DFT results

compound & space group & theory & shear modulus [GPa] & Young's modulus [GPa] & Poisson ratio & density [g/cm³] & hydrostatic bulk modulus [GPa] & universal anisotropy index \\
\hline
YRuSn & P4/nmm & DFT-r2SCAN & 41.4 & 108 & 0.30 & 7.50 & 88.6 & 1.8 \\
Ca3In4Sn & #63 & DFT-r2SCAN & 21.9 & 55.9 & 0.28 & 5.13 & 42.3 & 0.18 \\